With r2SCAN+rVV10, we obtain for monoclinic AsP₅ (No. 8) a shortest contact between layers of 3.56 Å.